Within r²SCAN, neutral Se on the P site (Se_P) in a sheet of ZnPSeS₂ (30-atom cell, from the pure elements) (remark: doubtful: the cell, or its vacuum, may be too small for this result) is found to have a defect formation energy of 2.26 eV.
BaSrY₄O₈ (No. 26) was studied in HSE, where its calculated band gap equals 4.98 eV.
the a-Ta₀.₇Hf₀.₃O₂.₃₅/GaN insulator-semiconductor interface was studied in r2SCAN with hybrid band edges (remark: a learned potential made the glass), where its hole barrier equals 1.173 eV.
RbKPuBr₆ (No. 163) was studied in r2SCAN+rVV10, where its sizes of spin moments (with spin-orbit coupling, Pu) equals 3.81 μB and its net spin moment (with spin-orbit coupling) equals 3.86 μB per formula unit.
Within HSE, NaCa₂MnBr₈ (No. 10) is found to have a calculated band gap of 1.17 eV.
Within r2SCAN+rVV10, Ag(110) [Fm3̄m] grown on MgI₂(0001) [P3̄m1] is found to have a shortest distance across of 3.08 Å and an interface dipole of 0.951 eV.
SbTe (No. 164) was studied in r2SCAN+D4, where its bulk modulus equals 30 GPa.
Ca₃YZr₂As₆ (No. 12) was studied in r²SCAN, where its mean Bader basin volume (Ca) equals 13.9 Å³, its mean Bader basin volume (Y) equals 15.3 Å³, its mean Bader basin volume (Zr) equals 14.7 Å³ and its mean Bader basin volume (As) equals 33.6 Å³.
Within r²SCAN, WCo7 (Fm-3m) is found to have a mean Bader basin volume (W) of 13.4 Å³ and a mean Bader basin volume (Co) of 10.8 Å³.
Within r²SCAN, Y₂ScPt₇P₃ (No. 119) is found to have an energy of formation of -1.23 eV/atom.
Ti₄IrAu (No. 123) was studied in GGA-PBEsol, where its density of states within about 0.2 eV of the Fermi level equals 0.499 states/eV per atom, its shear modulus (Hill average) equals 73.21 GPa, its Young's modulus (Hill average) equals 191.8 GPa, its elastic constant C11 equals 276.3 GPa, its elastic constant C12 equals 106.1 GPa and its elastic constant C13 equals 143.6 GPa.
Within r2SCAN+rVV10, RbK₂UTe₄ (No. 10) is found to have an energy above hull of 82 meV/atom, a cohesive energy of 3.43 eV/atom, a density of 4.77 g/cm³ and a formation energy with spin-orbit coupling of -1.111 eV/atom.
Sr₂Mg₃Bi₄ (No. 64) was studied in r2SCAN+rVV10, where its mean Bader charge (Sr) equals 1.38 e, its mean Bader charge (Mg) equals 1.49 e and its mean Bader charge (Bi) equals -1.81 e.
Within r²SCAN, Hf₄In₂CN (No. 164) is found to have a field gradient Vzz (In) of -23.7 ×10²¹ V/m², a field gradient's asymmetry (In) of 0.00, a quadrupole coupling size (In) of 443 MHz, a highest NQR line (In) of 73.9 MHz, a field gradient Vzz (C) of 0.29 ×10²¹ V/m² and a field gradient's asymmetry (C) of 0.00.
TiTe₃ (No. 11) was studied in optPBE-vdW, where its energy of formation equals -0.50 eV/atom.
Measurements on AgCl (Fm-3m) find a = 5.547 Å (sodium chloride structure). chlorargyrite (AgCl) was studied in MS2, where its lattice constant a equals 5.536 Å.
A neutral Bi monovacancy (V_Bi) in Zr₆RuBi₂ (No. 157) (27-atom cell) was studied in r2SCAN+SOC, where its density of states within about 0.4 eV of the Fermi level equals 0.950 states/eV per atom.
Within r2SCAN+rVV10, C₇H₇ClCuNO₂ (No. 14) is found to have a field gradient Vzz (N) of -6.52 ×10²¹ V/m², a field gradient's asymmetry (N) of 0.09, a quadrupole coupling size (N) of 3.22 MHz, a highest NQR line (N) of 2.49 MHz, a field gradient Vzz (Cu) of 5.85 ×10²¹ V/m² and a field gradient's asymmetry (Cu) of 0.98.
Within r²SCAN, Gd₂Hf₂O₅S₂ (No. 139) is found to have a distance to the next valence band of its spin of 0.00 eV.
Within r2SCAN+rVV10, BaHgGa₂Cl₈ (No. 148) is found to have an energy of formation of -1.64 eV/atom.
BaAu₂SiS₄ (No. 23) (at 300 K) was studied in r2SCAN+rVV10, where its median speed (heat carriers along the worst direction) equals 0.88 km/s and its median lifetime (heat carriers along the worst direction) equals 15 ps.
NaNiUS₃ (No. 63) was studied in r²SCAN, where its net moment equals 0.17 μB/atom.
Within r2SCAN+rVV10, Ba3SrAu2 (C2/m) is found to have a shear modulus of 6.2 GPa, a Young's modulus of 16.2 GPa, a Poisson ratio of 0.30, a density of 5.36 g/cm³, a hydrostatic bulk modulus of 13.2 GPa and a universal anisotropy index of 0.32.
Within r²SCAN, Sc₄Sb₃Se (No. 65) (+1% biaxial strain in the (001) plane, other dimensions held) is found to have a mean distance to the nearest neighbour of 2.898 Å, a shortest distance from Se to its first shell of neighbours of 2.880 Å and a longest distance from Se to its first shell of neighbours of 2.888 Å.
CrRh₂Te₄ (No. 12) was studied in r²SCAN, where its electrons per atom (filled shells, Cr 3d) equals 4.9, its band centre from the Fermi level (filled shells, Cr 3d) equals -2.27 eV, its electrons per atom (filled shells, Rh 4d) equals 8.3, its band centre from the Fermi level (filled shells, Rh 4d) equals -2.97 eV, its electrons per atom (filled shells, Te 5s) equals 1.8 and its band centre from the Fermi level (filled shells, Te 5s) equals -12.10 eV.
NiGa₂S₄ (No. 164) was studied in r2SCAN+rVV10, where its rms displacement along one axis at 0 K (Ni) equals 0.045 Å, its rms displacement along one axis at 0 K (Ga) equals 0.043 Å and its rms displacement along one axis at 0 K (S) equals 0.049 Å.
Within r²SCAN, WPt5 (Cmmm) is found to have a reflectance (450 nm) of 66 %, a reflectance (550 nm) of 68 %, a reflectance (633 nm) of 67 % and a reflectance (650 nm) of 66 %.
Within r²SCAN, Ir₂CuB (No. 63) is found to have an elastic constant (C44) of 121 GPa, an elastic constant (C55) of 102 GPa and an elastic constant (C66) of 122 GPa.
Ga₃AlP₄ (No. 121) was studied in ensemble Monte Carlo (on r2SCAN's valleys corrected by HSE06), where its fall of the electrons' velocity between the field of its maximum and twice that field equals 13 %, its maximum drift velocity of electrons equals 1.02 10⁷ cm/s, its field at which electrons reach 90% of their maximum velocity equals 70 kV/cm, its electron mobility along the field by Monte Carlo equals 320 cm²/(V s), its mean energy of electrons at 100 kV/cm equals 0.157 eV and its mean velocity of electrons over their first 50 nm at 100 kV/cm equals 1.06 10⁷ cm/s.
Mn₅B₆ (No. 65) (spins ferromagnetic) was studied in r2SCAN+rVV10, where its density of states within about 0.4 eV of the Fermi level equals 0.334 states/eV per atom, its spin polarisation near the Fermi level equals 12.55 % and its largest spin moment on one atom equals 2.534 μB.
Si on B's site in K3BAs2 (C2/c) was studied in DD-RSH-CAM, where its transition level above valence band (+1/0) equals 0.90 eV, its transition level below conduction band (+1/0) equals 1.90 eV, its transition level above valence band (0/-1) equals 1.71 eV and its transition level below conduction band (0/-1) equals 1.10 eV.
Within r²SCAN, KEuCu2F8 (I422) is found to have an energy above hull of 16 meV/atom, a cohesive energy of 4.26 eV/atom and a density of 4.68 g/cm³.